First-principles data

Cd₃Se₂Te₃Zn₂ [Cm, no. 8]; PET-MAD-S 1.6 (machine-learned potential); unit cell volume 594.7 Å³; number of formula units Z 2; volume per atom 29.74 Å³